Simulation summary

| Compound | Space group | Functional | net spin moment [μB per atom] |
|---|---|---|---|
| Cu3B6O12·H2O | Fdd2 | r²SCAN | 0.08 |